Simulation summary

- AlTlBiAsTe₄ [P2/m]: r2SCAN meta-GGA (remark: doubtful: the cell and its end members may not have kept one structure) energy of mixing from Tl2BiAsTe4 and Al2BiAsTe4 in the P2/m structure 68.24 meV/atom